Calculations on RbO3Br in R3m (+1% biaxial strain in the (0001) plane, other dimensions held) with r2SCAN yield a shortest center-to-vertex distance in the Rb coordination polyhedron of 3.074 Å and a distance from rubidium to the furthest atom in its first coordination sphere of 3.171 Å.